MgV3O(PO4)3 (P21)
functional: r²SCAN+U
electron mass parallel to the b-axis: 3.0 m₀

Cd5HgSe4Te2 (P3m1)
functional: DFT-LDA
remark: doubtful: it includes the strain energy of another functional's geometry
E_form: -0.39 eV atom⁻¹

Ba2Sr3Sb4 (P21/c, no. 14)
functional: r²SCAN+rVV10
C44: 23.6 GPa
C55: 21.5 GPa
C66: 22.1 GPa
C15: 4.1 GPa
C25: -0.6 GPa
C35: 1.0 GPa

NiMo3Se8 (R-3, no. 148)
functional: DFT (PBEsol)
elastic tensor component C13: 76.00 GPa
elastic tensor component C33: 188.9 GPa
elastic tensor component C44: 67.31 GPa
max. atomic spin moment ms: 1.082 Bohr magnetons
ν (Hill average): 0.294
polycrystalline longitudinal elastic wave velocity vl: 5.065 km s⁻¹

CsSn2VBr8 (P-1, no. 2)
functional: r²SCAN+U+rVV10
Cs 5p electron count per atom (filled states): 6.0
centre of gravity of the occupied Cs 5p states with respect to the top of the valence band: -7.28 eV
Sn 5s electron count per atom (filled states): 1.9
centre of gravity of the occupied Sn 5s states with respect to the top of the valence band: -4.90 eV
Sn 5p electron count per atom (filled states): 1.5
V 3d electron count per atom (filled states): 3.5

groatite (NaCaMn2(HPO4)2(PO4)), (010) surface, Na-terminated, with a half layer of H4O4 and 2 O beneath
functional: r²SCAN+U
local moment on the manganese atoms nearest the surface: 4.17 Bohr magnetons

Li3CoGa3O8 (R-3m, no. 166)
functional: HSE06 hybrid DFT
calculated band-gap energy: 3.23 eV

PtBr2 (P21/c, no. 14)
functional: r²SCAN+rVV10
average QTAIM atomic volume of Pt: 21.3 Å^3
average QTAIM atomic volume of Br: 29.6 Å^3

NbNiSn (F-43m, no. 216)
functional: r2SCAN meta-GGA
plasma energy: 3.48 eV
root mean square (RMS) electron velocity on the Fermi surface: 2.65 ×10⁵ m/s
electrical resistivity times electron MFP: 11.4 ×10⁻¹⁶ Ω m²

In5As3S2O (Pmm2, no. 25)
functional: r²SCAN+D4
calculated band-gap energy: 0.67 eV

VSeBr (C2/m, no. 12)
functional: r²SCAN + spin-orbit coupling
μ₀M_spin: 0.33 T

kyawthuite (BiSbO4), Bi self-interstitial
functional: r²SCAN with HSE06 band edges
remark: further charges may be stable
trap depth Ec − Et (3+/5+): 3.86 eV
trap level Et − Ev (2+/3+): 3.21 eV
trap depth Ec − Et (2+/3+): 1.08 eV
trap level Et − Ev (+/2+): 3.25 eV
trap depth Ec − Et (+/2+): 1.04 eV